melt-quenched amorphous Ge–Si–Te–Se (5 at.% Ge, 11 at.% Si, 23 at.% Te and 61 at.% Se) was studied in r2SCAN with HSE06's shift (remark: a learned potential made the glass; this method failed a lab check: Tauc gap, between like materials), where its calculated Tauc bandgap E<sub>g</sub> equals 1.241 eV.
melt-quenched amorphous Si-Al-O-N (cation ratio Si:Al = 52:48, N/(N+O) = 0.2) was studied in r2SCAN with HSE06's shift (remark: a learned potential made the glass), where its calculated Tauc bandgap E<sub>g</sub> equals 5.510 eV and its RI at 633 nm equals 1.668.